Calculated properties

r²SCAN gives monoclinic CuSr4O6 [C2/c] (element: O) an O vacancy formation energy E_vac at the surface of 0.93 eV.